Computed values

At the r²SCAN+rVV10 level, La6GeSe5 (C2/m, no. 12) shows a real permittivity ε′ at 633 nm of 2.6 and an ε″(633 nm) of 5.5.
According to r²SCAN+rVV10, La4Sb2Te (I-42d, no. 122) has a real permittivity ε′ at 633 nm of 0.49 and an ε″(633 nm) of 4.6.
According to r2SCAN, Sc2WRh9 (P4/mmm) has a real permittivity ε′ at 633 nm of -8.8 and an ε″(633 nm) of 37.
According to r2SCAN, ZrNb2AlB8 (P6/mmm, no. 191) has a real permittivity ε′ at 633 nm of -0.02 and an ε″(633 nm) of 26.
According to r2SCAN, Ru2AlSn (P4/mmm) has a real permittivity ε′ at 633 nm of 9.1 and an ε″(633 nm) of 11.
According to r2SCAN, CaNi2Rh3 (P6/mmm, no. 191) has a real permittivity ε′ at 633 nm of -15 and an ε″(633 nm) of 25.
At the r2SCAN level, FeIr2Pt (I-4m2, no. 119) shows a real permittivity ε′ at 633 nm of -1.0 and an ε″(633 nm) of 46.
According to r2SCAN, ScTa5C6 (C2/m) has a real permittivity ε′ at 633 nm of -4.3 and an ε″(633 nm) of 7.3.
According to r2SCAN, LaRuSi (P4/nmm, no. 129) has a real permittivity ε′ at 633 nm of 9.2 and an ε″(633 nm) of 18.
At the r2SCAN level, DyIr2Si2 (P4/nmm) shows a real permittivity ε′ at 633 nm of -1.0 and an ε″(633 nm) of 17.
According to r²SCAN+rVV10, Rb2Tl2Te3 (C2/m) has a real permittivity ε′ at 633 nm of 3.1 and an ε″(633 nm) of 3.6.
At the r2SCAN level, ScRuAs (P-62m, no. 189) shows a real permittivity ε′ at 633 nm of 9.0 and an ε″(633 nm) of 19.
According to r2SCAN, Hf3ZrC2Sb2 (P3m1, no. 156) has a real permittivity ε′ at 633 nm of -4.8 and an ε″(633 nm) of 20.
According to r2SCAN, Pt3Ga (P4/mbm, no. 127) has a real permittivity ε′ at 633 nm of 5.8 and an ε″(633 nm) of 33.
According to r2SCAN, Ca3HfNb3N8 (R-3m, no. 166) has a real permittivity ε′ at 633 nm of 9.8 and an ε″(633 nm) of 0.87.
At the r2SCAN level, BaRhPdSb2 (P4/nmm, no. 129) shows a real permittivity ε′ at 633 nm of -3.7 and an ε″(633 nm) of 5.7.